triclinic Y₄Zr₃O₁₂ in P1 (600 K) was studied in DFT (r2SCAN), where its lattice thermal conductivity (a) equals 2.1 W/(m K), its lattice thermal conductivity (b) equals 1.8 W/(m K) and its lattice thermal conductivity (c) equals 1.9 W/(m K).

Within r2SCAN+rVV10, fcc silver(100) grown on cubic sodium chloride (100) (remark: this method failed a lab check: work of separation) is found to have a work of separation of 0.383 J/m².

Electrons as charge carriers in tetragonal ordered In₀.₅Al₀.₅Se in I4/mcm was studied in HSE06 + spin-orbit coupling, where its Seebeck coefficient at 300 K (doping 1e+18 per cm³) equals 2 μV/K, its Seebeck coefficient at 300 K (doping 1e+19 per cm³) equals 2 μV/K and its Seebeck coefficient at 300 K (doping 1e+20 per cm³) equals -10 μV/K.

Within DFT (r2SCAN), hexagonal IrB in P6̄m2 is found to have a permittivity at 633 nm (ε1) of 2.0 and a permittivity at 633 nm (ε2) of 20.

BaFeSi4O10 in P4/ncc was studied in r2SCAN0, where its computed band gap equals 5.3 eV.

the orthorhombic KNH₂SO₃ (010) surface in Pbcm (outermost layer 2 O, subsurface 2 H, from the bulk band edges) was studied in hybrid DFT (HSE06), where its surface ionization energy equals 8.3 eV.

Fe4Co3 in R3m was studied in DFT (r2SCAN), where its unscreened plasma energy of free electrons equals 6.60 eV, its least unscreened plasma energy over polarisations equals 6.38 eV, its lowest plasmon equals 6.97 eV, its plasmonic quality −ε1/ε2 at 633 nm equals 0.17, its sunlight absorbed by an opaque piece equals 36 % and its daylight through a 10 nm film equals 24 %.

Sr2Zn3Al5 in P-4m2 was studied in r2SCAN+rVV10, where its formation energy equals -0.3 eV per atom.

orthorhombic Fe in Cmcm was studied in DFT (r2SCAN), where its reflectance (450 nm) equals 56 %, its reflectance (550 nm) equals 56 %, its reflectance (633 nm) equals 54 % and its reflectance (650 nm) equals 54 %.

hexagonal TiV₂ZnC₂ in P6₃/mmc (compare: mixture) was studied in RPBE, where its volume in RPBE equals 11.83 Å³ per atom and its formation energy in RPBE equals -0.504 eV per atom.

La3Pd20Si6 in Fm-3m was studied in DFT (r2SCAN), where its unscreened plasma energy of free electrons equals 2.91 eV, its lowest plasmon equals 21.97 eV, its plasmonic quality −ε1/ε2 at 633 nm equals 0.10, its sunlight absorbed by an opaque piece equals 46 %, its daylight through a 10 nm film equals 31 % and its mean interband ε2 from 800 to 2500 nm equals 33.

Within r2SCAN+rVV10, monoclinic HgPtCl₅ in C2/c is found to have a computed band gap with spin-orbit coupling of 0.00 eV.

Within r2SCAN+rVV10, tetragonal RhPdBi₄ in P4/mmm is found to have a formation energy of -0.2 eV per atom.

orthorhombic V₂F₇ in Imma (start: r²SCAN) was studied in spin-polarised G0W0 from r2SCAN (with r2SCAN+U's spin-orbit coupling added), where its splitting of the conduction edge between the spins by G0W0 from r2SCAN with spin-orbit coupling equals 0.22 eV and its margin from the conduction edge up to the lowest empty d level by G0W0 from r2SCAN with spin-orbit coupling equals 0.00 eV.

C10H18CaCl2N2O4 in P21/c was studied in hybrid DFT (HSE06), where its computed least direct gap equals 6.69 eV and its computed band gap with spin-orbit coupling equals 6.67 eV.

Hf2ZrB6 in P6/mmm was studied in DFT (r2SCAN), where its mean Bader charge (Hf) equals 1.70 e, its mean Bader charge (Zr) equals 1.62 e and its mean Bader charge (B) equals -0.83 e.